Simulation summary

When Cd3HgSeS3 [No. 46] is calculated with DFT-r2SCAN, the unit cell volume is 846.8 Å³, the number of atoms in the cell is 32 and the volume per atom is 26.46 Å³.
When VNi2Al [No. 123] is calculated with DFT-PBEsol, the cell volume is 46.47 Å³ and the number of formula units Z is 1.
We ran DFT-r2SCAN on Sc9Ti16N30 [No. 12] and found that its cell volume V (Z = 2) is 1201 Å³ and its volume per atom is 10.92 Å³.
When B2 nickel monosilicide is calculated with DFT-PBE, the cell volume is 22.85 Å³ and the number of atoms in the cell is 2.
When Sc6S2OSe6 [No. 44] is calculated with DFT-HSE06, the volume of the unit cell is 961.9 Å³ and the number of formula units Z is 2.
We ran DFT-PBEsol on vacancy-ordered double perovskite cesium hexabromostannate [No. 225] and found that its volume of the unit cell is 1262 Å³, its number of atoms in the cell is 36 and its volume per atom is 35.05 Å³.
When Pb3CdS4 [No. 215] is calculated with DFT-r2SCAN, the unit cell volume (Z = 1) is 264.5 Å³ and the volume per atom is 33.06 Å³.
When Ba2LaZrO6 [No. 12] is calculated with DFT-PBEsol, the volume of the conventional unit cell is 328.0 Å³ and the number of formula units Z is 2.
We ran DFT-PBE on CdZnSeTe [No. 160] and found that its unit-cell volume (hexagonal axes, 12 atoms) is 355.6 Å³ and its volume per atom is 29.63 Å³.
We ran DFT-r2SCAN on Pt5Cu4Al [No. 123] and found that its volume of the unit cell (Z = 1) is 135.2 Å³.
We ran r2SCAN+U on CoPt2O6 [No. 136] and found that its volume of the unit cell (18 atoms) is 190.1 Å³.
We ran DFT-r2SCAN on TiAl3-type HfGa3 and found that its cell volume (Z = 2) is 134.2 Å³.
When Lu2ScBiO6 [No. 146] is calculated with DFT-r2SCAN, the volume of the conventional unit cell (hexagonal axes, Z = 3) is 413.1 Å³ and the volume per atom is 13.77 Å³.
We ran DFT-PBEsol on NaCl-type rubidium hydride and found that its cell volume V is 208.2 Å³, its number of atoms in the cell is 8 and its volume per atom is 26.02 Å³.
We ran MACE-MPA-0 (machine-learned potential) on RbLaTiO4 [No. 107] and found that its volume of the unit cell is 237.6 Å³ and its number of formula units Z is 2.
When Au3In2Bi [No. 63] is calculated with r2SCAN+rVV10, the cell volume V is 524.2 Å³ and the number of formula units Z is 4.
When PbSi3C3Sn [No. 160] is calculated with optB88-vdW, the cell volume (hexagonal axes) is 377.8 Å³, the number of atoms in the cell is 24 and the volume per atom is 15.74 Å³.
When ordered AlP0.75As0.25 [No. 160] is calculated with MACE-MPA-0 (machine-learned potential), the unit cell volume (hexagonal axes) is 511.0 Å³, the number of atoms in the cell is 24 and the volume per atom is 21.29 Å³.
When KCu32Ag6 [No. 164] is calculated with DFT-r2SCAN, the cell volume is 553.8 Å³ and the number of formula units Z is 1.
When Co6B [Pmmn] is calculated with DFT-r2SCAN, the unit cell volume is 282.5 Å³, the number of atoms in the cell is 28 and the volume per atom is 10.09 Å³.
When SrCdSi [P63/mmc] is calculated with DFT-r2SCAN, the unit cell volume is 159.2 Å³, the number of atoms in the cell is 6 and the volume per atom is 26.54 Å³.
When Sr2MoO5 [Pna21] is calculated with DFT-r2SCAN, the cell volume V is 441.9 Å³, the number of atoms in the cell is 32 and the volume per atom is 13.81 Å³.
We ran DFT-PBEsol on ScVSn2 [No. 31] and found that its conventional cell volume (8 atoms) is 164.5 Å³.
We ran PBE+U on CaCr2F8 [I422] and found that its cell volume V is 286.9 Å³ and its number of atoms in the cell is 22.